Compound  Space group  experimental value  Theory  Incompressibility [GPa]
Cr3MnCu2Se8  R-3m  -  r2SCAN  78
Zn2BaRb2S4  C2/m  -  PBEsol  23
AsAl2CNO  R-3m  -  MACE-MPA-0+D3(BJ) (machine-learned potential)  172
TiCu4Te2S2  Fmm2  -  PBEsol  74
Al6FeGe2  P-62m  -  MACE-MPA-0 (machine-learned potential)  84
Sr2BaO3  Immm  -  r2SCAN  86
Bi4Ir  R-3m  -  r2SCAN+rVV10  30
Th3AsN3  R3m  -  r2SCAN  130
Pd4Zr3Sb4  I-42m  -  PET-OMAD-S (machine-learned potential)  104
In2Cu2Se3S  C2  -  r2SCAN  64
Mg2RhSi2  C2/m  -  r2SCAN  102
Y2CuAu3Al4  P-4m2  -  r2SCAN  111
GaCr3N  P-4m2  -  r2SCAN  128
SnAu3Mg2  P4/mmm  -  r2SCAN  90
Y7Ir16SbO48  P-31m  -  r2SCAN  147
LiNi8  I4/mmm  -  MACE-MPA-0 (machine-learned potential)  165
PdCo4Se8  F-43m  -  r2SCAN  75
Li2CuVO4  Imma  -  r2SCAN+U  114
NbAlO4  F-43m  -  SevenNet-0 (machine-learned potential)  88
Ba6Ge5N2  Pmmn  -  r2SCAN  39
PdMg7  R-3m  -  r2SCAN  50
Cu2RhBa  R-3m  -  r2SCAN  71
PdKCsH6  F-43m  -  WC  14
Co4NiCu  F-43m  -  MACE-MPA-0 (machine-learned potential)  201
AuCaSrP  F-43m  -  PBEsol  55
Ag3ZnCu2Sc6  I4mm  -  r2SCAN  90
ordered In0.6Al0.4P  R3m  -  PET-OMat-S (machine-learned potential)  67
LiNbO3-type TiZnO3  -  -  r2SCAN+U  198
Cu2Ni5O8  P4/mnc  -  r2SCAN+U  177
La2Mg16Sn  R3m  -  r2SCAN  41
SnPb2MgSe3S  Pm  -  MACE-MPA-0 (machine-learned potential)  36
NiBr2  R-3m  bulk modulus 26.8 GPa  r2SCAN+U+rVV10  28